DFT results

crystal & functional & remark & result \\
\hline
scheelite-type CaWO$_{4}$(112)/Ca(001) interface & r2SCAN+rVV10 & this method failed its lab check & W$_{sep}$ 1.20 J m-2; effective work of adhesion min(W$_{sep}$, 2γ_metal) 1.10 J m-2; contact angle θ 0 ° \\
wurtz-stannite Cu$_{2}$HgSiS$_{4}$(110)/tetragonal BaAu$_{2}$O$_{4}$(100) & r2SCAN+rVV10 & - & W$_{sep}$ 1.55 J m-2; shortest nearest-neighbour distance across the interface 1.63 Å; interface dipole -0.75 eV \\
tetragonal NbPd$_{3}$(001)/cubic Fe(100) & r2SCAN+rVV10 & - & W$_{sep}$ 5.29 J m-2; shortest nearest-neighbour distance across the interface 2.60 Å; contact potential difference Φ(film) − Φ(substrate) 0.95 eV \\
cubic GeTe(100)/trigonal CdAs$_{2}$O$_{6}$(10$\bar{1}$2) & r2SCAN+rVV10 & - & W$_{sep}$ 0.692 J m-2; shortest nearest-neighbour distance across the interface 1.77 Å; interface dipole -0.610 eV \\
anti-anatase-type Mo$_{2}$N(001)/Au(111) interface & r2SCAN+rVV10 & - & W$_{sep}$ 2.70 J m-2; effective work of adhesion min(W$_{sep}$, 2γ_metal) 2.45 J m-2; contact angle θ 0 °; interfacial distance 2.33 Å \\
C2/m Ni3Sn4(001) on P4/nmm PbClF(001) & r2SCAN+rVV10 & this method failed a lab check: work of separation & W$_{sep}$ 0.42 J m-2 \\
hexagonal InGaO$_{3}$(0001)/orthorhombic LaGaO$_{3}$(110) & r2SCAN+rVV10 & - & W$_{sep}$ 1.97 J m-2; shortest nearest-neighbour distance across the interface 1.85 Å; interface dipole 1.49 eV \\
rhombohedral Sr$_{2}$NBr(10$\bar{1}$1)/tetragonal MgF$_{2}$(100) & r2SCAN+rVV10 & - & W$_{sep}$ 0.53 J m-2; shortest nearest-neighbour distance across the interface 2.57 Å; interface dipole -0.40 eV \\
antifluorite Na$_{2}$O(110)/tetragonal CuGaS$_{2}$(101), lattice match 2 & r2SCAN+rVV10 & - & W$_{sep}$ 0.909 J m-2; shortest nearest-neighbour distance across the interface 1.79 Å; interface dipole -1.27 eV \\
Fm-3m Au(111) on Fm-3m Xe(111) & r2SCAN+rVV10 & this method failed a lab check: work of separation & W$_{sep}$ 0.259 J m-2 \\
tetragonal ZnF$_{2}$(110)/cubic MgSe$_{2}$(100) & r2SCAN+rVV10 & - & W$_{sep}$ 1.15 J m-2; shortest nearest-neighbour distance across the interface 1.85 Å; interface dipole 0.439 eV \\
hexagonal Hf$_{5}$Si$_{3}$(0001)/rhombohedral Bi$_{3}$Se$_{4}$(0001) & r2SCAN+rVV10 & - & W$_{sep}$ 3.28 J m-2; shortest nearest-neighbour distance across the interface 2.67 Å; contact potential difference Φ(film) − Φ(substrate) -2.07 eV \\
bcc Li(110)/α-Ti$_{2}$Se(010), lattice match 3 & r2SCAN+rVV10 & - & W$_{sep}$ 1.55 J m-2; shortest nearest-neighbour distance across the interface 2.47 Å \\
Sb(0001) on Ru-ended RuSi(111) (caesium chloride structure) & r2SCAN+rVV10 & - & W$_{sep}$ 1.60 J m-2; contact angle θ 0 °; interfacial distance 2.04 Å \\
Fm-3m HfB12(110) on Fm-3m Pt(111) & r2SCAN+rVV10 & - & W$_{sep}$ 4.71 J m-2; shortest nearest-neighbour distance across the interface 2.00 Å; contact potential difference Φ(film) − Φ(substrate) -1.20 eV \\
hexagonal WS$_{2}$(0001)/cubic InSb(111)A & r2SCAN+rVV10 & - & W$_{sep}$ 0.33 J m-2; shortest nearest-neighbour distance across the interface 3.33 Å \\
cubic NaBr(100)/trigonal Nd$_{2}$O$_{2}$Se(0001) & r2SCAN+rVV10 & - & W$_{sep}$ 0.333 J m-2; shortest nearest-neighbour distance across the interface 2.61 Å; interface dipole -0.0979 eV \\
Nb-terminated aluminium diboride-type NbB$_{2}$(0001)/Rh(111) interface & r2SCAN+rVV10 & this method failed its lab check & W$_{sep}$ 6.14 J m-2; effective work of adhesion min(W$_{sep}$, 2γ_metal) 5.34 J m-2; contact angle θ 0 ° \\
Nb(110) on CaF2(111) (fluorite structure) & r2SCAN+rVV10 & this method failed a lab check: a work of adhesion's change between two substrates & W$_{sep}$ 0.58 J m-2; effective work of adhesion min(W$_{sep}$, 2γ_metal) 0.58 J m-2; contact angle θ 140 ° \\
bcc Mo(110)/cubic ZrO$_{2}$(111) & r2SCAN+rVV10 & this method failed a lab check: work of separation & W$_{sep}$ 1.76 J m-2 \\
tetragonal ZnSnAs$_{2}$(101)/tetragonal AgInSe$_{2}$(101), lattice match 2 & r2SCAN+rVV10 & - & W$_{sep}$ 0.64 J m-2; smallest atom-to-atom distance between the two slabs 2.48 Å \\
P21/c MoO2(10-1) on F-43m AlSb(110) & r2SCAN+rVV10 & this method failed a lab check: work of separation & W$_{sep}$ 1.27 J m-2 \\
Pm-3m BaZrO3(100) on F-43m CdSe(110), fit 2 & r2SCAN+rVV10 & - & W$_{sep}$ 0.648 J m-2; shortest nearest-neighbour distance across the interface 2.34 Å; interface dipole -1.49 eV \\
cubic TiN(100)/orthorhombic PbZrO$_{3}$(001) & r2SCAN+rVV10 & this method failed a lab check: work of separation & W$_{sep}$ 2.45 J m-2 \\